* MgMnN2 in Pnma: r2SCAN formation energy -0.6 eV/atom
* Lu2TeO6 in P21212: HSE06 formation energy -2.6 eV/atom
* Li2AlGe in Fm-3m: r2SCAN formation energy -0.2 eV/atom
* lead hexafluorosilicate (PbSiF6) in R-3m, #166: r2SCAN formation energy -3.2 eV/atom